{"formula": "NbVO₅", "sg": "Ama2, orthorhombic", "case": "+3.6% biaxial strain parallel to (001)", "xc": "DFT (r2SCAN)", "longest V–neighbour distance in the first coordination sphere [Å]": 1.709, "strain component in the direction normal to (001) [%]": -6.700}